DFT results

When the V-Mn-Ga compound V3MnGa in C2/m is calculated with r2SCAN meta-GGA, the V–Mn nearest-neighbor distance is 2.50 Å, the nearest-neighbour V–V distance is 2.53 Å and the Mn–Ga nearest-neighbor distance is 2.61 Å.
When the La-Mg-Ni-Zn compound LaMgNiZn2 in Imm2 is calculated with r2SCAN meta-GGA, the Ni–Zn nearest-neighbor distance is 2.49 Å, the Mg–Ni nearest-neighbor distance is 2.65 Å and the La–Ni nearest-neighbor distance is 3.03 Å.